La4GeSb (P21/m) was studied in r2SCAN+SOC, where its formation energy per atom equals -0.85 eV atom⁻¹.